DFT results

Crystal, Symmetry, Method, Remark, Mixing energy relative to NaCl and NaH in the Fm3̄m structure [meV per atom]
Na2HCl, P4/mmm, GGA-PBEsol, doubtful: the cell and its end members may not have kept one structure, 67.36